| Crystal | Symmetry | Functional | Result |
|---|---|---|---|
| Ti2IClBr4 | Pm | r2SCAN+D3(BJ) | unit-cell volume 233.3 Å³; number of formula units Z 1 |
| tetragonal Pd12Cu3Zn | P4/mmm | r2SCAN meta-GGA | cell volume (16 atoms) 227.5 Å³; volume per atom 14.22 Å³ |